Li(NH3)2Br (space group C2/c) | r²SCAN+rVV10 shifted to the HSE06 gap | energy at which direct absorption first reaches 1 per micrometre: 5.63 eV | theoretical absorption onset energy minus bandgap: 0.15 eV | energy at which direct absorption first reaches 10 per micrometre: 6.29 eV | coefficient of direct absorption for 589 nm light: 0.00 per μm | ideal PCE at 0.5 μm absorber thickness (direct transitions only): 0.0 %
Al3Pu(BO3)4 (space group C2) | r²SCAN shifted to the HSE06 gap | energy at which direct absorption first reaches 1 per micrometre: 3.75 eV | theoretical absorption onset energy minus bandgap: 0.07 eV | energy at which direct absorption first reaches 10 per micrometre: 6.78 eV | coefficient of direct absorption for 589 nm light: 0.00 per μm | ideal PCE at 0.5 μm absorber thickness (direct transitions only): 0.3 %